{"formula": "Hf2 Ti1", "sg": "No. 65", "xc": "HSE06", "unit cell volume (Z = 4) [Å³]": 251.5}
{"formula": "UO3", "sg": "I4/mcm", "xc": "r2SCAN", "volume of the unit cell (Z = 4) [Å³]": 292.3}